Q: What does rigid-ion Morse (force field) give for monoclinic GeZrO4 (space group P21/m, No. 11) (remark: doubtful: it relaxed to a cell whose proportions differ from the given one's by over 8%)?
A: The cell volume is 143.6 Å³ and the number of formula units Z is 2.

Task: estimate the r²SCAN0 result for CsNO3 (space group R32).
Answer: conventional cell volume (hexagonal axes) 344.7 Å³, number of atoms in the cell 15 and volume per atom 22.98 Å³

Q: What does DFT-PBEsol give for hexagonal Ta3V7Si6 (space group P-62m, No. 189)?
A: The unit cell volume (16 atoms) is 218.6 Å³ and the volume per atom is 13.66 Å³.

Q: What does DFT-r2SCAN give for Ca4InSb (space group P4/mmm)?
A: The cell volume (6 atoms) is 215.0 Å³ and the volume per atom is 35.83 Å³.

Q: What does DFT-r2SCAN give for orthorhombic Nb12MoSn3 (space group Pmmm, No. 47)?
A: The conventional cell volume is 293.9 Å³ and the number of atoms in the cell is 16.

Task: estimate the PBEsol+D3(BJ) result for trigonal MgCd2Zn3Te6 (space group P3m1, No. 156).
Answer: cell volume (Z = 1) 366.7 Å³

Task: estimate the DFT (LDA) result for NaInBr4 (space group I-4).
Answer: unit-cell volume (Z = 2) 398.5 Å³

Task: estimate the DFT-r2SCAN result for tetragonal LiNi4O5 (space group I4/m, No. 87).
Answer: cell volume V 174.2 Å³ and number of formula units Z 2